Simulation summary

- cubic PtSbS (P2_13, cubic): r²SCAN S_vib at 50 K 13.2 J/(mol K), S_vib at 100 K 38.4 J/(mol K), S_vib at 200 K 79.2 J/(mol K), S_vib at 298 K 106.5 J/(mol K), S_vib at 600 K 157.2 J/(mol K), S_vib at 1000 K 195.3 J/(mol K)